DFT results

At the SevenNet-l3i5 (machine-learned potential) level, UNi2In (Fm-3m) shows a conventional cell volume of 270.4 Å³ and a number of formula units Z of 4.
At the DFT (r2SCAN) level, ReZnSr2O6 (I4/m) shows a unit cell volume (Z = 2) of 248.0 Å³.
At the DFT-PBE level, FeMo6V6 (R-3m) shows a cell volume (hexagonal axes) of 562.0 Å³ and a number of atoms in the cell of 39.
According to SevenNet-l3i5 (machine-learned potential), CoPtSi4 (R-3m) has a cell volume (hexagonal axes) of 256.2 Å³ and a number of formula units Z of 3.